| Compound | Symmetry | Case | Method | Remark | ΔH_f [eV per atom] |
|---|---|---|---|---|---|
| Nb2PdSe2S4 | C2/m, #12 | - | r2SCAN+rVV10 | - | -0.91 |
| Sr4SeTe2S | Cmmm, #65 | - | PET-OMat-S (machine-learned potential) | - | -1.86 |
| CoNiCuAl3 | Pmmm, #47 | superlattice, 1/1 stacking | r2SCAN | doubtful: it includes the strain energy of another functional's geometry | -0.50 |
| Cu2Ga2TeSe3 | C2, #5 | - | r2SCAN+rVV10 | - | -0.49 |
| Rb3VBr7 | Cm | - | r2SCAN+U+rVV10 | - | -1.42 |
| La2Ir3CuSn4 | P-4m2, #115 | - | r2SCAN | - | -0.62 |
| MgCd2ZnTe4 | R3m, #160 | - | BEEF-vdW | - | -0.56 |
| SrCaRh2Si2 | P4mm, #99 | - | r2SCAN | - | -0.86 |